First-principles data

Formula	Symmetry	Functional	Position of the strongest infrared absorption band [1/cm]	IR intensity of the most intense mode [km/mol]	Total intensity of the IR-active modes [km/mol]	Frequency of the highest polar LO mode [1/cm]
hexagonal MoW2S6	P-6m2	r2SCAN+rVV10 and r2SCAN	385	38.8	59.1	473